Computed values

Al2NaS3I (Cm) (on the lattice of AgAl2S3I) was studied in DFT-PBEsol, where its lowest optical phonon at the zone centre (negative if imaginary) equals 11.48 cm⁻¹, its mean electronic relative permittivity equals 4.479 and its long-wavelength refractive index (mean over directions) equals 2.116.
Within DFT-PBEsol, TaTlLiKSe4 (I222) (remark: doubtful) is found to have an electron effective mass of 0.86 m_e.
Within r2SCAN+U, CoCa5O6 (C2/m) (at 300 K) is found to have a lattice thermal conductivity of 3.9 W/(m K), an isotopically pure lattice thermal conductivity of 3.9 W/(m K), a lattice thermal conductivity in 100 nm grains of 2.8 W/(m K), a lattice thermal diffusivity of 1.5 mm²/s, an isochoric heat capacity of 2.67 MJ/(m³ K) and a heat capacity weighted anharmonic linewidth percent of frequency of 4.4.
Co4Ti4Ge7 (I4/mmm) was studied in DFT (r2SCAN), where its volume equals 13.7 Å³/atom.
The 189Os Mössbauer effect in OsLa6SrI12 (R-3) was studied in r2SCAN+rVV10, where its isomer shift against a source of ¹⁸⁹Ir (Os) equals -3.08 mm/s.
Ti2Pt4Zn3 (C2/m) was studied in DFT (r2SCAN), where its nearest neighbours (Zn–Zn) equals 2.52 Å, its nearest neighbours (Pt–Zn) equals 2.63 Å and its nearest neighbours (Ti–Pt) equals 2.66 Å.
C8H14ClNO (P2_1) was studied in r2SCAN+rVV10, where its shear modulus equals 4.9 GPa, its Young's modulus equals 13.1 GPa, its Poisson ratio equals 0.34, its density equals 1.30 g/cm³, its hydrostatic bulk modulus equals 13.7 GPa and its universal anisotropy index equals 1.0.
tetragonal magnesium cobalt hydride was studied in HSE06+SOC, where its undoped Seebeck coefficient with scattering by density of states (900 K) equals -527 μV/K.
Zn3AuIr2Zr3 (P-62m) was studied in DFT (r2SCAN) (remark: metallic, and in good metals electrons carry most of the heat), where its bulk over shear modulus equals 2.63, its longitudinal sound speed equals 4.58 km/s, its transverse sound speed equals 2.30 km/s, its mean sound speed equals 2.58 km/s, its Debye temperature equals 297 K and its minimum lattice thermal conductivity equals 0.76 W/(m K).
C30H36Br2N2O4 (P-1) was studied in rVV10 (remark: doubtful), where its electron effective mass equals 3.77 m_e.
Electron carriers in ZnBiO3 (R3) was studied in r2SCAN+SOC (remark: The undoped crystal's own electrons and holes change the coefficient by 10 μV/K or more up to 10¹⁸ per cm³ at 600 K and up to 10¹⁹ at 900 K, and the second set's often at heavier doping and lower temperature too. Those values hang on the gap, and on giving electrons and holes the same relaxation time. r2SCAN usually makes a gap too narrow. HSE06 gives these bands a gap of 1.46 eV), where its Seebeck coefficient at 600 K (doping 1e+18 per cm³) equals -600 μV/K, its Seebeck coefficient at 600 K (doping 1e+19 per cm³) equals -418 μV/K, its Seebeck coefficient at 600 K (doping 1e+20 per cm³) equals -228 μV/K and its Seebeck coefficient at 600 K (doping 1e+21 per cm³) equals -79 μV/K.
Within DFT (r2SCAN), Zr2Sb (C2/m) is found to have a states at Fermi level with spin-orbit coupling of 0.53 per eV per atom.